Computed values

Calculations on Ca3Mg7Ir4 (C2/m) with DFT-r2SCAN yield a CIE L* of 80, a CIE 1976 a* coordinate of 0.00, a b* coordinate in CIELAB colour space of 1 and a CIELAB chroma C* of 1.
Calculations on NaBa3Ru2O9 (No. 194) with DFT-r2SCAN yield a CIE L* of 53, a CIE 1976 a* coordinate of -9, a b* coordinate in CIELAB colour space of -5 and a CIELAB chroma C* of 10.